DFT results

Calculations on the N_O–Y_Al complex in alpha-Al2O3 [R-3c] with r2SCAN meta-GGA (remark: the host may rearrange around N_O–Y_Al(+3)) yield a complex binding energy (N_O³⁺ + Y_Al⁰ -> (N_O-Y_Al)³⁺, energy cost of separating the pair) of 0.86 eV.
Calculations on the Ba_Hf–W_Hf complex in m-HfO2 with HSE06 hybrid DFT (remark: some electrons of Ba_Hf–W_Hf(-3) may be the host's own) yield a complex binding energy (Ba_Hf²⁻ + W_Hf⁻ -> (Ba_Hf-W_Hf)³⁻, energy cost of separating the pair) of -0.38 eV.